alpha-quartz SiO2 (P3221) was studied in AM05, where its volume of the conventional unit cell equals 120.4 Å³ and its number of atoms in the cell equals 9. Within SevenNet-l3i5 (machine-learned potential), ordered Cd$_{0.5}$Zn$_{0.5}$GeO$_{3}$ (R3) is found to have a unit-cell volume (hexagonal axes, 30 atoms) of 334.4 Å³ and a volume per atom of 11.15 Å³. ordered Nb$_{0.5}$Ta$_{0.5}$Mo$_{2}$ (Cmm2) was studied in r2SCAN meta-GGA, where its volume of the conventional unit cell equals 196.0 Å³ and its number of atoms in the cell equals 12. ordered KI$_{0.75}$Cl$_{0.25}$ (Im$\bar{3}$m) was studied in DFT (PBEsol), where its conventional cell volume equals 565.2 Å³, its number of atoms in the cell equals 16 and its volume per atom equals 35.33 Å³. Within r2SCAN meta-GGA, ordered Ga$_{0.25}$Al$_{0.75}$P$_{0.5}$Sb$_{0.5}$ (P$\bar{4}$m2) is found to have a unit cell volume of 196.2 Å³ and a number of atoms in the cell of 8. Within r2SCAN meta-GGA, Mg$_{3}$Sc (Pm$\bar{3}$m) is found to have a unit cell volume (4 atoms) of 91.56 Å³. La$_{4}$Se$_{3}$O$_{4}$ (Amm2) was studied in AM05, where its volume of the unit cell (22 atoms) equals 451.7 Å³ and its volume per atom equals 20.53 Å³. MgAuCa$_{2}$ (P4/mmm) was studied in DFT (PBEsol), where its cell volume V (4 atoms) equals 101.7 Å³. PtMn$_{2}$O$_{6}$ (P4$_{2}$/mnm) was studied in r2SCAN+U, where its unit-cell volume (18 atoms) equals 176.0 Å³ and its volume per atom equals 9.780 Å³. Within DFT (PBEsol), IrAgNiAl9 (P4mm) is found to have a cell volume (Z = 1) of 178.1 Å³. Within r2SCAN meta-GGA, Al$_{4}$NAs$_{3}$ (Amm2) is found to have a conventional cell volume (16 atoms) of 306.5 Å³. Within r2SCAN+U, VNb$_{16}$Ni$_{7}$O$_{48}$ (C2) is found to have a unit cell volume of 1619 Å³, a number of formula units Z of 2 and a volume per atom of 11.24 Å³. Within r2SCAN meta-GGA, Co3Rh5 (Amm2) is found to have a unit-cell volume (16 atoms) of 206.4 Å³. InP (P6$_{3}$/mmc) was studied in RPBE, where its volume of the unit cell equals 88.34 Å³ and its number of atoms in the cell equals 4. Rh$_{3}$Cr (Pm$\bar{3}$m) was studied in MACE-MPA-0 (machine-learned potential), where its cell volume (4 atoms) equals 55.33 Å³ and its volume per atom equals 13.83 Å³. Within PBE+D3, rutile MnF2 (P42/mnm) (remark: D3 may have made this false) is found to have a cell volume (Z = 2) of 79.20 Å³. GaZn$_{3}$ScSe$_{6}$ (R3m) was studied in HSE06+D3(BJ), where its volume of the unit cell (hexagonal axes, Z = 3) equals 749.1 Å³. Within DFT (PBE), anti-Ruddlesden–Popper Bi$_{2}$Ca$_{4}$O is found to have a conventional cell volume (Z = 2) of 377.6 Å³. Within r2SCAN meta-GGA, Zr3N2 (R-3m) is found to have a unit cell volume (hexagonal axes) of 218.4 Å³, a number of atoms in the cell of 15 and a volume per atom of 14.56 Å³. Within HSE06+D3, Ga16W2O24Se3S (Pm) is found to have a unit cell volume (46 atoms) of 531.3 Å³. YRbS$_{2}$ (P6$_{3}$/mmc) was studied in DFT (PBEsol), where its volume of the unit cell equals 211.0 Å³ and its number of formula units Z equals 2. HgAg$_{2}$Sr (Cmcm) was studied in CHGNet 0.3.0 (machine-learned potential), where its unit-cell volume (16 atoms) equals 402.6 Å³. AuIrNi$_{4}$TaTe$_{2}$ (C2/m) was studied in r2SCAN meta-GGA, where its cell volume (36 atoms) equals 596.9 Å³. Within optB88-vdW, NbTe (P-6m2) is found to have a cell volume of 44.95 Å³ and a number of formula units Z of 1. Al$_{2}$Ni$_{3}$Y (Cmmm) was studied in PET-OMat-S (machine-learned potential), where its unit cell volume equals 179.3 Å³ and its number of formula units Z equals 2. MnGeF$_{4}$ (Pmn2$_{1}$) was studied in r2SCAN+U, where its unit cell volume (12 atoms) equals 178.1 Å³ and its volume per atom equals 14.84 Å³. Within optB88-vdW, Hg$_{3}$AsS$_{4}$Cl (P6$_{3}$mc) is found to have a volume of the unit cell of 449.1 Å³ and a number of atoms in the cell of 18. Within r2SCANh, In$_{16}$Zn$_{7}$CuO$_{32}$ (P$\bar{4}$3m) is found to have a cell volume (Z = 1) of 705.0 Å³. SbAl$_{5}$PAs$_{5}$ (Cm) was studied in MACE-MPA-0 (machine-learned potential), where its volume of the unit cell (24 atoms) equals 569.9 Å³ and its volume per atom equals 23.75 Å³. Ni$_{3}$Y (Pm$\bar{3}$m) was studied in r2SCAN meta-GGA, where its unit cell volume equals 56.09 Å³, its number of formula units Z equals 1 and its volume per atom equals 14.02 Å³. Hf$_{2}$Th$_{2}$GeSb (I4mm) was studied in r2SCAN meta-GGA, where its cell volume (Z = 2) equals 306.1 Å³. Within r2SCAN+rVV10, InOCl (Pmmn) is found to have a unit cell volume of 116.2 Å³ and a number of atoms in the cell of 6.